When BiSb2Te3 (space group #164) is calculated with HSE06, the calculated band gap is 0.00 eV. When TlSbCl6 (space group #15) is calculated with r²SCAN+rVV10, the nearest neighbours (Sb–Cl) is 2.39 Å and the nearest neighbours (Tl–Cl) is 3.42 Å. When Ba2PbS3 (space group P-3m1) is calculated with HSE06 (remark: doubtful), the hole mass (harmonic mean over directions) is 0.539 m_e. We ran r²SCAN+rVV10 with HSE06 band edges on the orthorhombic ScAlN2(100) [wurtzite (11-20)]/orthorhombic OsP2(010) heterojunction, fit 2 and found that its valence offset (film less substrate) is -1.20 eV and its conduction offset (film less substrate) is 1.63 eV. We ran r²SCAN on Ta4Cu3 (space group #191) and found that its field gradient Vzz (Cu) is -0.84 ×10²¹ V/m², its field gradient's asymmetry (Cu) is 0.49, its quadrupole coupling size (Cu) is 4.49 MHz and its highest NQR line (Cu) is 2.33 MHz. We ran r²SCAN on NbRh (space group #51) and found that its states at the Fermi level is 0.93 per eV per atom. When a vacancy on the O sublattice in ε-molybdenum trioxide (reduced coordinates (0.6, 0.25, 0.18), position 2e) is calculated with DD-RSH-CAM (remark: further charges may be stable), the emission width at 300 K (hole capture at charge +1) is 0.65 eV. We ran r²SCAN on SrAuO2 (space group #12) and found that its volume is 15.9 Å³ per atom. When a neutral vacancy on the W sublattice (site 2 of 2) in hP16-tungsten triboride (48-atom cell, B-rich growth conditions) is calculated with LDA (remark: doubtful: it includes the strain energy of another functional's geometry), the formation energy is 4.28 eV. When tantalum (space group #213) is calculated with r²SCAN, the magnetic moment is 0.00 μB per atom. We ran r²SCAN on Sc4TeSe3 (space group #47) and found that its elastic constant (C11) is 132 GPa, its elastic constant (C12) is 24.2 GPa, its elastic constant (C13) is 83.1 GPa, its elastic constant (C22) is 192 GPa, its elastic constant (C23) is 25.7 GPa and its elastic constant (C33) is 135 GPa. When Ag2SiTe2Se (space group #36) is calculated with r²SCAN+rVV10, the energy above hull is 69 meV/atom, the cohesive energy is 3.26 eV/atom, the density is 5.74 g/cm³ and the formation energy with spin-orbit coupling is -0.114 eV/atom.